Calculated properties

When tetragonal gallium(III) phosphate (GaPO4) [I-4] is calculated with PET-OMAD-S (machine-learned potential), the softest optical mode frequency at q = 0 (negative if unstable) is 140.5 cm-1, the orientation-averaged linear thermal expansion coefficient α_L(300 K) is 5.488 ×10⁻⁶ K⁻¹, the macroscopic Grüneisen parameter at room temperature is 0.212, the Cp (300 K) is 98.10 J/(mol K) and the S at 298.15 K is 105.90 J/(mol K). When GaPO4 (P3121) is measured, the standard entropy is 105 J/(mol K) (298 K). When GaPO4 (alpha-quartz type, P3121) is measured, the heat capacity is 92.4 J/(mol K) (single crystal, 298 K). When GaPO4 (high-cristobalite, F-43m) is measured, the linear thermal expansion coefficient is 7.17 10⁻⁶/K (powder, above the low-high cristobalite transition, high-temperature XRD).
When trigonal Sr2BaS3 [P-3m1] is calculated with PET-OMAD-S (machine-learned potential), the softest optical mode frequency at q = 0 (negative if unstable) is 73.16 cm-1, the orientation-averaged linear thermal expansion coefficient α_L(300 K) is 14.32 ×10⁻⁶ K⁻¹, the linear thermal expansion coefficient perpendicular to the c axis at room temperature is 17.23 ×10⁻⁶ K⁻¹, the linear expansion coefficient α_∥c at room temperature is 8.497 ×10⁻⁶ K⁻¹, the macroscopic Grüneisen parameter at room temperature is 1.460 and the Cp (300 K) is 145.62 J/(mol K).
When WC-type molybdenum mononitride (MoN) [P-6m2] is calculated with DFT-PBEsol, the softest optical mode frequency at q = 0 (negative if unstable) is 506.5 cm-1, the orientation-averaged linear thermal expansion coefficient α_L(300 K) is 6.741 ×10⁻⁶ K⁻¹, the linear thermal expansion coefficient perpendicular to the c axis at room temperature is 5.721 ×10⁻⁶ K⁻¹, the linear expansion coefficient α_∥c at room temperature is 8.780 ×10⁻⁶ K⁻¹, the macroscopic Grüneisen parameter at room temperature is 2.244 and the Cp (300 K) is 41.06 J/(mol K).
When tetragonal CuAu2 [I4/mmm] is calculated with PET-OMAD-S (machine-learned potential), the softest optical mode frequency at q = 0 (negative if unstable) is 69.86 cm-1, the orientation-averaged linear thermal expansion coefficient α_L(300 K) is 15.03 ×10⁻⁶ K⁻¹, the macroscopic Grüneisen parameter at room temperature is 2.641, the Cp (300 K) is 75.36 J/(mol K) and the S at 298.15 K is 129.81 J/(mol K).
When tetragonal Al3IrPtRh [P4mm] is calculated with PET-OMAD-S (machine-learned potential), the softest optical mode frequency at q = 0 (negative if unstable) is 65.31 cm-1, the orientation-averaged linear thermal expansion coefficient α_L(300 K) is 10.36 ×10⁻⁶ K⁻¹, the macroscopic Grüneisen parameter at room temperature is 2.226, the Cp (300 K) is 138.72 J/(mol K) and the S at 298.15 K is 179.82 J/(mol K).
We ran DFT (r2SCAN) on tetragonal VW3 [P4/mmm] and found that its softest optical mode frequency at q = 0 (negative if unstable) is 154.9 cm-1, its orientation-averaged linear thermal expansion coefficient α_L(300 K) is 4.664 ×10⁻⁶ K⁻¹, its macroscopic Grüneisen parameter at room temperature is 1.601, its Cp (300 K) is 94.48 J/(mol K) and its S at 298.15 K is 119.76 J/(mol K).
We ran DFT-PBEsol on hexagonal strontium monoxide (SrO) [P63/mmc] (started as P63/mmc) and found that its softest optical mode frequency at q = 0 (negative if unstable) is 124.8 cm-1, its orientation-averaged linear thermal expansion coefficient α_L(300 K) is 10.04 ×10⁻⁶ K⁻¹, its linear thermal expansion coefficient perpendicular to the c axis at room temperature is 8.131 ×10⁻⁶ K⁻¹, its linear expansion coefficient α_∥c at room temperature is 13.86 ×10⁻⁶ K⁻¹, its macroscopic Grüneisen parameter at room temperature is 1.228 and its Cp (300 K) is 44.86 J/(mol K). When SrO (Fm-3m) is measured, the linear thermal expansion coefficient is 13.9 10⁻⁶/K (293 to 1473 K), the linear thermal expansion coefficient is 13.1 10⁻⁶/K, the Grüneisen parameter is 1.74 and the heat capacity is 45.241 J/(mol K) (298 K).
When GeAs2 [Pa-3] is calculated with DFT-PBEsol, the softest optical mode frequency at q = 0 (negative if unstable) is 55.51 cm-1, the orientation-averaged linear thermal expansion coefficient α_L(300 K) is 13.41 ×10⁻⁶ K⁻¹, the macroscopic Grüneisen parameter at room temperature is 1.425, the Cp (300 K) is 73.59 J/(mol K) and the S at 298.15 K is 114.27 J/(mol K).
When MgLuNO [P4/mmm] is calculated with PET-OMAD-S (machine-learned potential), the softest optical mode frequency at q = 0 (negative if unstable) is 175.8 cm-1, the orientation-averaged linear thermal expansion coefficient α_L(300 K) is 8.288 ×10⁻⁶ K⁻¹, the linear thermal expansion coefficient perpendicular to the c axis at room temperature is 7.236 ×10⁻⁶ K⁻¹, the linear expansion coefficient α_∥c at room temperature is 10.39 ×10⁻⁶ K⁻¹, the macroscopic Grüneisen parameter at room temperature is 1.586 and the Cp (300 K) is 82.28 J/(mol K).
When cubic Ru2ZrSc [Fm-3m] is calculated with PET-OMAD-S (machine-learned potential), the softest optical mode frequency at q = 0 (negative if unstable) is 183.2 cm-1, the orientation-averaged linear thermal expansion coefficient α_L(300 K) is 8.023 ×10⁻⁶ K⁻¹, the macroscopic Grüneisen parameter at room temperature is 1.643, the Cp (300 K) is 94.40 J/(mol K) and the S at 298.15 K is 121.56 J/(mol K).
When cubic Pt3Nb [Pm-3m] is calculated with DFT-PBEsol, the softest optical mode frequency at q = 0 (negative if unstable) is 107.3 cm-1, the orientation-averaged linear thermal expansion coefficient α_L(300 K) is 8.669 ×10⁻⁶ K⁻¹, the macroscopic Grüneisen parameter at room temperature is 2.720, the Cp (300 K) is 101.76 J/(mol K) and the S at 298.15 K is 159.32 J/(mol K).
We ran DFT (LDA) on cubic Ru2NbTi [Fm-3m] and found that its softest optical mode frequency at q = 0 (negative if unstable) is 180.8 cm-1, its orientation-averaged linear thermal expansion coefficient α_L(300 K) is 7.363 ×10⁻⁶ K⁻¹, its macroscopic Grüneisen parameter at room temperature is 2.081, its Cp (300 K) is 97.44 J/(mol K) and its S at 298.15 K is 128.88 J/(mol K).
We ran DFT (r2SCAN) on tetragonal calcium silicon nitride (CaSiN2) [I-42d] and found that its softest optical mode frequency at q = 0 (negative if unstable) is 156.9 cm-1, its orientation-averaged linear thermal expansion coefficient α_L(300 K) is 7.288 ×10⁻⁶ K⁻¹, its macroscopic Grüneisen parameter at room temperature is 1.324, its Cp (300 K) is 66.64 J/(mol K) and its S at 298.15 K is 60.36 J/(mol K).
When M'-lutetium orthotantalate (LuTaO4) [P2/c] is calculated with PET-OMAD-S (machine-learned potential) (remark: doubtful: this method may have relaxed the cell to another structure than the given one), the softest optical mode frequency at q = 0 (negative if unstable) is 66.74 cm-1, the orientation-averaged linear thermal expansion coefficient α_L(300 K) is 6.747 ×10⁻⁶ K⁻¹, the macroscopic Grüneisen parameter at room temperature is 0.872, the Cp (300 K) is 119.34 J/(mol K) and the S at 298.15 K is 136.38 J/(mol K).
When SrCdO2 [R-3m] is calculated with DFT-PBEsol, the softest optical mode frequency at q = 0 (negative if unstable) is 97.40 cm-1, the orientation-averaged linear thermal expansion coefficient α_L(300 K) is 13.20 ×10⁻⁶ K⁻¹, the linear thermal expansion coefficient perpendicular to the c axis at room temperature is 12.04 ×10⁻⁶ K⁻¹, the linear expansion coefficient α_∥c at room temperature is 15.54 ×10⁻⁶ K⁻¹, the macroscopic Grüneisen parameter at room temperature is 1.793 and the Cp (300 K) is 90.84 J/(mol K).
When tetragonal hafnium(IV) oxide (HfO2) (at 2.5 GPa) is calculated with PET-OMAD-S (machine-learned potential), the softest optical mode frequency at q = 0 (negative if unstable) is 103.5 cm-1, the orientation-averaged linear thermal expansion coefficient α_L(300 K) is 11.12 ×10⁻⁶ K⁻¹, the linear thermal expansion coefficient perpendicular to the c axis at room temperature is 9.538 ×10⁻⁶ K⁻¹, the linear expansion coefficient α_∥c at room temperature is 14.30 ×10⁻⁶ K⁻¹, the macroscopic Grüneisen parameter at room temperature is 2.160 and the Cp (300 K) is 58.23 J/(mol K). As measured, HfO2 (monoclinic, P21/c) at ambient pressure has a linear thermal expansion coefficient of 6.3 10⁻⁶/K (298 to 1773 K). As measured, HfO2 (phase not stated) at ambient pressure has a linear thermal expansion coefficient of 6.5 10⁻⁶/K, a linear thermal expansion coefficient of 6.45 10⁻⁶/K (293 to 1973 K) and a heat capacity of 60.25 J/(mol K) (298.15 K).
When orthorhombic CdSiPAs [I212121] is calculated with DFT-PBEsol, the softest optical mode frequency at q = 0 (negative if unstable) is 51.25 cm-1, the orientation-averaged linear thermal expansion coefficient α_L(300 K) is 4.503 ×10⁻⁶ K⁻¹, the macroscopic Grüneisen parameter at room temperature is 0.613, the Cp (300 K) is 88.48 J/(mol K) and the S at 298.15 K is 121.60 J/(mol K).
When Heusler InCu2Sc [Fm-3m] is calculated with DFT-PBEsol, the softest optical mode frequency at q = 0 (negative if unstable) is 123.5 cm-1, the orientation-averaged linear thermal expansion coefficient α_L(300 K) is 14.81 ×10⁻⁶ K⁻¹, the macroscopic Grüneisen parameter at room temperature is 1.947, the Cp (300 K) is 98.68 J/(mol K) and the S at 298.15 K is 146.32 J/(mol K).
When orthorhombic indium orthovanadate (InVO4) is calculated with PET-OMAD-S (machine-learned potential), the softest optical mode frequency at q = 0 (negative if unstable) is 100.5 cm-1, the orientation-averaged linear thermal expansion coefficient α_L(300 K) is 5.579 ×10⁻⁶ K⁻¹, the macroscopic Grüneisen parameter at room temperature is 0.560, the Cp (300 K) is 111.90 J/(mol K) and the S at 298.15 K is 118.68 J/(mol K).
When tetragonal CuMgSi [P4/nmm] is calculated with DFT-PBEsol, the softest optical mode frequency at q = 0 (negative if unstable) is 132.2 cm-1, the orientation-averaged linear thermal expansion coefficient α_L(300 K) is 14.78 ×10⁻⁶ K⁻¹, the macroscopic Grüneisen parameter at room temperature is 1.609, the Cp (300 K) is 70.23 J/(mol K) and the S at 298.15 K is 84.27 J/(mol K).
We ran DFT (r2SCAN) on orthorhombic Sr4SeTe3 [Cmmm] and found that its softest optical mode frequency at q = 0 (negative if unstable) is 53.54 cm-1, its orientation-averaged linear thermal expansion coefficient α_L(300 K) is 14.97 ×10⁻⁶ K⁻¹, its macroscopic Grüneisen parameter at room temperature is 1.478, its Cp (300 K) is 199.28 J/(mol K) and its S at 298.15 K is 356.24 J/(mol K).
When AlAsO4 [Cmmm] is calculated with DFT (r2SCAN), the softest optical mode frequency at q = 0 (negative if unstable) is 182.7 cm-1, the orientation-averaged linear thermal expansion coefficient α_L(300 K) is 5.288 ×10⁻⁶ K⁻¹, the macroscopic Grüneisen parameter at room temperature is 1.244, the Cp (300 K) is 95.94 J/(mol K) and the S at 298.15 K is 68.22 J/(mol K).
When TaNbMo2 [P4/mmm] is calculated with PET-OMAD-S (machine-learned potential), the softest optical mode frequency at q = 0 (negative if unstable) is 110.6 cm-1, the orientation-averaged linear thermal expansion coefficient α_L(300 K) is 6.827 ×10⁻⁶ K⁻¹, the linear thermal expansion coefficient perpendicular to the c axis at room temperature is 6.865 ×10⁻⁶ K⁻¹, the linear expansion coefficient α_∥c at room temperature is 6.750 ×10⁻⁶ K⁻¹, the macroscopic Grüneisen parameter at room temperature is 1.779 and the Cp (300 K) is 95.16 J/(mol K).
We ran DFT-PBEsol on orthorhombic Al5P4As [Imm2] and found that its softest optical mode frequency at q = 0 (negative if unstable) is 86.82 cm-1, its orientation-averaged linear thermal expansion coefficient α_L(300 K) is 2.656 ×10⁻⁶ K⁻¹, its macroscopic Grüneisen parameter at room temperature is 0.402, its Cp (300 K) is 209.5 J/(mol K) and its S at 298.15 K is 228.7 J/(mol K).